First-principles data

Ag4HgCl8 in P-1 | r²SCAN+rVV10 | mean Bader basin volume (Ag): 17.9 Å³ | mean Bader basin volume (Hg): 20.7 Å³ | mean Bader basin volume (Cl): 28.0 Å³